Computed values

alpha-Sn₂P₂O₇; DFT (r2SCAN); single-crystal elastic constant C44: 22.0 GPa; single-crystal elastic constant C55: 28.9 GPa; single-crystal elastic constant C66: 44.2 GPa; single-crystal elastic constant C15: 5.0 GPa; single-crystal elastic constant C25: 2.3 GPa; single-crystal elastic constant C35: 19.1 GPa